Au-In-Sn compound Au2InSn3 in Pn-3m, cubic by r2SCAN => net moment 0.00 μB/formula unit
FeCo2Pd2 in C2/m by LDA (remark: another spin order may be lower) => net moment 6.82 μB/formula unit
La2Pt3MnSi4 (lanthanum platinum manganese silicide) in P-4m2, tetragonal by N12 (remark: other calculations of this phase find no net moment) => net moment 2.58 μB/formula unit
Ga2IrO6 (gallium iridium oxide) in P4_2/mnm, tetragonal by r2SCAN => net moment 0.00 μB/formula unit
Ni-Pt compound Ni3Pt in R-3m, rhombohedral by PBE => net moment 2.30 μB/formula unit
2H-VTe2 in P63/mmc by PBEsol (remark: other calculations of this phase find no net moment) => net moment 0.87 μB/formula unit
CrSbTe in Pca2_1, orthorhombic by r2SCAN+rVV10 => net moment 3.0 μB/formula unit
K3CeSb2S8 in P2_1/c, monoclinic by r2SCAN (remark: another spin order may be lower) => net moment 1.00 μB/formula unit
Ce2GdTh6 in I4mm by r2SCAN => net moment 8.44 μB/formula unit
Al25Si4 (aluminum silicide) in I-43m, cubic by r2SCAN => net moment 0.00 μB/formula unit
CuSiNS in Pca2_1, orthorhombic by r2SCAN => net moment 0.00 μB/formula unit
RbVF4 in Cmmm by r2SCAN+U => net moment 0.00 μB/formula unit